First-principles data

tetragonal KRb2VO4 [I-42m], at 2.5 GPa by DFT-r2SCAN -> lowest optical phonon frequency at Γ (imaginary shown as negative) 23.72 1/cm, average high-frequency dielectric constant 2.718, directionally averaged long-wavelength refractive index 1.649, birefringence (n$_e$ − n$_o$) -0.015
Na2AgAuTe2 [P-6m2] by N12 -> lowest optical phonon frequency at Γ (imaginary shown as negative) 17.05 1/cm
BaPd$_2$P$_2$ [I4/mmm, No. 139] by DFT-PBEsol -> lowest optical phonon frequency at Γ (imaginary shown as negative) 69.52 1/cm, ab-plane electron-phonon resistivity at 300 K 57.75 μΩ cm, phonon-limited electrical resistivity ρ$_c$ at 300 K 108.3 μΩ cm, e-ph coupling constant 1.283, electronic mean free path at T = 300 K 2.174 nm
Sc$_2$InAlN$_4$ [P3m1, No. 156] by PET-OMAD-S (machine-learned potential) -> lowest optical phonon frequency at Γ (imaginary shown as negative) 76.74 1/cm, lattice thermal conductivity (κ$_{xx}$ + κ$_{yy}$ + κ$_{zz}$)/3 at 300 K 34.14 W/m-K, κ$_{ph}$(300 K) perpendicular to the c axis 41.63 W/m-K, c-axis component of the lattice thermal conductivity tensor at 300 K 19.16 W/m-K, average lattice thermal conductivity of the isotopically pure crystal at 300 K 34.20 W/m-K
ZnY$_2$F$_8$ [C2/m, No. 12] by DFT-r2SCAN -> lowest optical phonon frequency at Γ (imaginary shown as negative) 107.0 1/cm
Al$_2$InGaNSb$_3$ [Amm2, No. 38] by DFT-r2SCAN -> lowest optical phonon frequency at Γ (imaginary shown as negative) -232.3 1/cm
Ag2HgGeSSe3 [Cm], +0.5% biaxial strain in the (001) plane by DFT-PBEsol -> lowest optical phonon frequency at Γ (imaginary shown as negative) 20.45 1/cm
CsRbHCl [R3m, No. 160], +1.6% biaxial strain in the (0001) plane by LC-ωPBE -> lowest optical phonon frequency at Γ (imaginary shown as negative) 48.11 1/cm